compound; symmetry; method; remark; net moment [μB per formula unit]
MoZrTi2Se8; C2/m; LDA; another spin order may be lower; 0.89
HgMnSeTe; Cm; HISS; -; 0.00
Cr4CP2; P-62m; r2SCAN; -; 0.00
NpLi3S4; Pmmm; LDA; another spin order may be lower; 2.00
NbMn4Rh; F-43m; r2SCAN; -; 0.00
SnRuSr2O6; P4/mcc; LAK; another spin order may be lower; 2.0
Mo2Li2O7; Cmc21; r2SCAN+rVV10; -; 0.00
PdCuO3; Cmc21; r2SCAN; -; 1.0
MnIr5Ta2; Amm2; r2SCAN; another spin order may be lower; 3.31
NiCl2; P-3m1; MS2; other calculations of this phase find no net moment; 2.00
Na2Mg(SO3)2·2H2O; P-1; r2SCAN+rVV10; -; 0.00
Ag4Mg2Ca; I4/mmm; r2SCAN; -; 0.00
Ga2SiO5; Pnnm; HSE06; -; 0.00
Pb2NiCoZr2; P-4m2; PBEsol+SOC; another spin order may be lower; 0.66
Al3B2; P2/m; r2SCAN; -; 0.00
Ga3Sc2Y3O12 garnet; -; r2SCAN; -; 0.00
VHfSe4; P2/m; LDA (VWN); -; 0.96
MnCrF6; P-1; r2SCAN+U+rVV10; -; 0.00
NiClF; P3m1; r2SCAN+U+rVV10; the magnetic order is undecided; 0.00
S2O7I3Cl3; P1; r2SCAN+D4; -; 0.00
BiSrCs; P4/nmm; PBE; -; 0.00
AgGaP2Se6; P-31c; r2SCAN; -; 0.00
Ba5SbI4; I4/m; r2SCAN+rVV10; -; 0.00
InTa3N6; C2/m; r2SCAN; -; 0.00
Nb8Ag7O24; R3; r2SCAN; the magnetic order is undecided; 0.99
Eu5Ta4O15; P-3m1; r2SCAN; -; 7.00
Ga4Co3Mn; P4/mmm; HSE06; -; 7.04
CrS2; R-3m; r2SCAN+rVV10; -; 2.38
C22H32Cl2Cu2N6O10; P-1; r2SCAN+rVV10; -; 0.00
CsHBr2Cl2; C2/m; vdW-DF-cx; -; 0.00
RbAs4O6BF4; F-43m; r2SCAN; -; 0.00
V4TiLa4O15; C2/c; r2SCAN; -; 0.00